DFT results

| compound | symmetry | method | current spin polarization P (majority minus minority) [%] | minimum directional plasma frequency [eV] | plasma frequency maximized over polarization directions [eV] | product of bulk resistivity and electron mean free path [10⁻¹⁶ Ω m²] | ρ_0λ along the optimal transport axis [10⁻¹⁶ Ω m²] | resistivity–mean free path product along the least favorable axis [10⁻¹⁶ Ω m²] |
|---|---|---|---|---|---|---|---|---|
| TaNi4Al3 | R-3m | r²SCAN | 0.00 | 3.59 | 3.61 | 14.4 | 14.2 | 14.5 |
| zirconium zinc nitride Zr2ZnN | P63/mmc, hexagonal | r²SCAN | 0.00 | 2.64 | 4.21 | 17.4 | 14.1 | 32.0 |
| intermetallic LaCu11Al | C2/m, monoclinic | r²SCAN | 0.00 | 3.52 | 4.72 | 15.5 | 13.1 | 20.6 |
| Y4GeS3 | R-3m, rhombohedral | r²SCAN | 0.00 | 2.74 | 3.89 | 26.1 | 21.5 | 45.6 |